Q: What does rVV10 give for ZrMoS4 (Cm, no. 8)?
A: The minimum optical phonon frequency ω_min at the Γ point (imaginary modes negative) is 102.1 cm^-1.